When ScMgZr2O (scandium magnesium zirconium oxide) in No. 123 is calculated with r2SCAN (remark: metallic, and in good metals electrons carry most of the heat), the ratio of bulk to shear moduli (K/G) is 2.26, the longitudinal acoustic velocity is 6.03 km/s, the v_t is 3.18 km/s, the mean acoustic wave velocity is 3.56 km/s, the T_Debye is 404 K and the minimum lattice thermal conductivity is 1.0 W m-1 K-1.

When BiCu7O12 in Im-3 is calculated with r2SCAN+U, with PBEsol+U's ε∞, the highest zone-centre phonon wavenumber with the longitudinal-optical (LO) correction is 616 cm-1.

When BaBiAs2 (barium bismuth arsenide) in No. 12 is calculated with r2SCAN+rVV10, the average volume of barium atoms by Bader partitioning is 28.1 Å^3, the average volume of bismuth atoms by Bader partitioning is 31.8 Å^3 and the average volume of arsenic atoms by Bader partitioning is 31.1 Å^3.

We ran r2SCAN on Ag3(SO4)Cl in P-43m and found that its electron density-of-states effective mass is 0.39 m_0, its N_c at 300 K is 6.2e+18 cm^-3, its E_CB2 − E_CB1 is 3.09 eV, its effective mass of holes is 1.2 m_0, its hole DOS effective mass is 4.7 m_0 and its valence-band effective DOS at 300 K is 2.6e+20 cm^-3.

When BaCaCuO3 in C2/m is calculated with r2SCAN and HSE06, the wavenumber of the most intense infrared band is 318 cm-1, the IR intensity of the most intense mode is 565 km/mol, the total infrared intensity is 3683 km/mol and the highest polar LO phonon frequency is 610 cm-1.

When the Ba-Ag-Au compound Ba5AgAu4 in No. 123 is calculated with r2SCAN, the wavelength of the dip in reflectivity is 390 nm and the reflectance R(λ_dip) is 17 %.

We ran PBEsol on Mn2FeB2 (manganese iron boride) in No. 127 and found that its density of states N(E) averaged over approximately E_F ± 0.4 eV is 0.826 states/eV per atom, its spin polarisation in the vicinity of the Fermi level is 13.73 % and its maximum atom-resolved spin moment is 1.533 μ_B.

We ran HSE06+SOC on valence-band holes in GeHfTe in No. 129 and found that its thermopower at 900 K for a doping level of 1e+21 cm⁻³ is 9 μV K⁻¹.

We ran r2SCAN on a neutral Ti vacancy (VTi) in ordered Hf0.5Ti0.5O2 in No. 88 (μ_Ti at the Ti-rich limit) and found that its total magnetic moment change ΔM is 0.0 μ_B.

When C12H8AgF6N6P in P-1 is calculated with r2SCAN+rVV10, the electron effective mass is 2.00 m_0.

We ran r2SCAN on ordered Mg0.75Hg0.25S in No. 31 and found that its vibrational free energy at 50 K is 41 meV/atom, its vibrational free energy at 100 K is 37 meV/atom, its vibrational free energy at 200 K is 20 meV/atom, its vibrational free energy at 298 K is -6 meV/atom, its vibrational free energy at 600 K is -127 meV/atom and its vibrational free energy at 1000 K is -347 meV/atom.

We ran PBEsol on LaRhP (lanthanum rhodium phosphide) in No. 109 and found that its lattice constant a is 4.100 Å, its c-axis lattice parameter is 14.22 Å, its density is 7.581 g/cm3 and its average nearest-neighbor distance is 2.607 Å. When it is measured, a = 4.185 Å.

When a Se vacancy (VSe) in Ag3SbSe4 in No. 31 (Wyckoff position 4b at (0.25, 0.62, 0.5), most favourable chemical potential limit for the defect) is calculated with r2SCAN+rVV10 with HSE06 band edges (remark: further charges may be stable; From another starting structure this defect rearranged the whole cell, so a lower form exists, its energies are upper limits, and its levels may be wrong), the charge-state 0 formation energy (E_F at the VB maximum) is 0.77 eV.

We ran PBEsol on B20 MnSi in P213 (+1% uniaxial strain along [001]) and found that its magnetic moment is 0.5 Bohr magnetons per atom. In experiments on unstrained MnSi (P213), the saturation moment per atom is 0.2 μB (below Curie temperature).

When LaAs2 (lanthanum arsenide) in No. 14 (at T = 300 K) is calculated with r2SCAN+rVV10, the κ_L ∥ a (within one 100 nm grain) is 3.5 W m-1 K-1, the b-axis lattice thermal conductivity of a single 100 nm grain is 2.5 W m-1 K-1 and the κ_L ∥ c (within one 100 nm grain) is 3.0 W m-1 K-1.

We ran LDA on Pd5InSe (palladium indium selenide) in No. 123 and found that its density of states N(E) averaged over approximately E_F ± 0.4 eV is 0.438 states/eV per atom.

When F on Se's site in Mg3Te2Se in Cc is calculated with DD-RSH-CAM (remark: further charges may be stable), the charge-state transition level (+/-) referenced to the VBM is 2.91 eV and the charge-state transition level (+/-) under the CBM is 1.02 eV.

We ran r2SCAN+rVV10 on BaLi2Se4Si in No. 121 (at T = 300 K) and found that its frequency below which phonons contribute 50% of κ_L in 100 nm grains is 51 cm-1 and its frequency below which phonons contribute 90% of κ_L in 100 nm grains is 112 cm-1.

We ran PBEsol on AuBSe2 in No. 122 and found that its lowest zone-center optical phonon frequency (negative if imaginary) is -26.14 cm-1, its onset energy of strong light absorption (abs. coeff. 10/μm) is 1.789 eV, its reflectivity R(λ = 589 nm) is 45.25 %, its refractive index at 589 nm is 4.517, its k at 589 nm is 1.600 and its refractive index at 193 nm is 2.302.

We ran r2SCAN on NiTi2Te4 in C2/m and found that its bulk elastic modulus is 65 GPa.

When CaFeOS in No. 4 (under biaxial strain of -1.2% in the (100) plane) is calculated with HSE06 (remark: doubtful: a label or description may not fit the structure that was computed), the relative change in the (100) interplanar spacing is 0.873 %.

When the La-Zn-In compound La6Zn2In in No. 71 is calculated with r2SCAN, the number of 5s electrons per indium atom in filled states is 1.2, the centroid of the occupied In 5s PDOS (E_F = 0) is -5.34 eV, the number of 5p electrons per indium atom in filled states is 2.2 and the centroid of the occupied In 5p PDOS (E_F = 0) is -1.33 eV.

When mullite-type Bi2Ga4O9 is calculated with r2SCAN, the magnetic moment is 0.0 Bohr magnetons per atom.

When YInS2 in R3m is calculated with HSE06+SOC, the intrinsic Seebeck coefficient at 900 K is 383 μV K⁻¹.

When the Fe-Ni compound FeNi2 in No. 12 is calculated with r2SCAN, the d_NN(Ni–Ni) is 2.41 Å and the NN Fe–Ni separation is 2.46 Å.

When the Mn-Sn compound MnSn3 in No. 2 is calculated with r2SCAN, the avg. Bader charge (Mn) is 0.37 e and the avg. Bader charge (Sn) is -0.12 e.

We ran r2SCAN+rVV10 on ordered FeSe0.5S0.5 in No. 99 and found that its bulk elastic modulus is 31 GPa.

We ran HSE06 on Ni5GaP (nickel gallium phosphide) in No. 123 (under biaxial strain of -0.8% in the (100) plane) and found that its volume per atom is 11 Å^3/atom.

We ran TM on NaCuSe (sodium copper selenide) in No. 67 and found that its median of the optical transition energies is 4.623 eV.

When the BP(110) [F-43m]/HfO2(111) [Fm-3m] interface is calculated with r2SCAN+rVV10 with HSE06 band edges, the VBO (film relative to the substrate) is 3.44 eV and the CBO (film relative to the substrate) is -0.04 eV.

We ran r2SCAN on the Ca-Pd-Zn compound Ca2Pd5Zn4 in No. 69 and found that its elastic stiffness constant C44 is 23.6 GPa, its elastic stiffness constant C55 is 36.8 GPa and its elastic stiffness constant C66 is 31.8 GPa.

We ran r2SCAN+rVV10 on Ba2GeN in Pnma and found that its volume per atom is 28 Å^3/atom.